* trigonal MgAl2O4 in P3m1: r2SCAN unit cell volume 395.2 Å³, number of formula units Z 6
* monoclinic La2Fe2Ga2C in C2/m: r2SCAN cell volume V 270.1 Å³, number of atoms in the cell 14
* rhombohedral KSrBr3 in R-3: r²SCAN+rVV10 cell volume V (hexagonal axes) 1145 Å³, number of atoms in the cell 30
* tetragonal In4NP2Sb in P-4m2: TM conventional cell volume 195.0 Å³, number of atoms in the cell 8
* cubic CoIr3Ga4 in Im-3m: r2SCAN volume of the unit cell (Z = 2) 216.4 Å³
* RbInGeBr6 in P312: LAK (remark: doubtful: it relaxed to a cell whose proportions differ from the given one's by over 8%) conventional cell volume (Z = 1) 329.8 Å³
* tetragonal GeO2: optB88-vdW cell volume V 57.83 Å³, number of formula units Z 2
* monoclinic Na4CoO3 in Cc: PBE+U conventional cell volume (32 atoms) 483.2 Å³, volume per atom 15.10 Å³
* tetragonal Ba2MgAl7 in P-4m2: HSE03 volume of the conventional unit cell 242.5 Å³, number of atoms in the cell 10
* CaCu5-type YCu5 in P6/mmm: PET-OMat-S (machine-learned potential) unit cell volume (Z = 1) 89.32 Å³
* NaLiZnSeS in Cm: PET-OMAD-S+D3(BJ) (machine-learned potential) cell volume (20 atoms) 363.3 Å³, volume per atom 18.16 Å³
* TaNb3Pt4Si4 in Pm: PET-OMat-S (machine-learned potential) unit cell volume 184.5 Å³, number of formula units Z 1
* MoP4 in C2/c: MACE-MPA-0 (machine-learned potential) volume of the conventional unit cell (Z = 4) 319.1 Å³
* orthorhombic In4Se3 in Pnnm: r²SCANh unit cell volume 802.5 Å³, number of atoms in the cell 28
* Ag5PS4Cl2 in Amm2: MACE-MPA-0 (machine-learned potential) volume of the unit cell (24 atoms) 542.3 Å³
* rhombohedral Ag in R-3m: PBEsol conventional cell volume (hexagonal axes, 9 atoms) 150.0 Å³